cubic Cs2TiI6 (space group Fm-3m) / BLYP / unit cell volume (Z = 4) 1807 Å³
GeBi2Te4 (space group I-4m2) / PBEsol / unit-cell volume (14 atoms) 451.5 Å³
layered perovskite Sr2Nb2O7 (space group Cmc21) / r2SCAN / cell volume (44 atoms) 610.7 Å³
Sr2Mg2HfScPd4 (space group C222) / optPBE-vdW / conventional cell volume (20 atoms) 466.3 Å³
cubic Li2CuSn (space group Fm-3m) / r2SCAN / cell volume (16 atoms) 244.0 Å³
rhombohedral NiCu2P (space group R3m) / r2SCAN / volume of the unit cell (hexagonal axes) 144.5 Å³ / number of formula units Z 3 / volume per atom 12.04 Å³
L12 ScAl3 (space group Pm-3m) / optB88-vdW / cell volume 69.04 Å³ / number of formula units Z 1 / volume per atom 17.26 Å³
AgNbO3 (space group C2/m) / r2SCAN / unit cell volume (40 atoms) 570.0 Å³
monoclinic WMoSSe3 (space group P2/m) / r²SCAN+D3(BJ) / unit cell volume 238.3 Å³ / number of formula units Z 2 / volume per atom 19.86 Å³
triclinic ZrTa3Pt2Ge4 (space group P1) / PET-OMAD-S (machine-learned potential) / volume of the conventional unit cell 165.4 Å³ / number of atoms in the cell 10 / volume per atom 16.54 Å³
petedunnite (CaZnSi2O6) (space group C2/c) / r²SCAN+rVV10 / volume of the conventional unit cell (Z = 4) 438.8 Å³
monoclinic HfTaW2C4 (space group C2/m) / OFR2 / unit cell volume 176.0 Å³ / number of atoms in the cell 16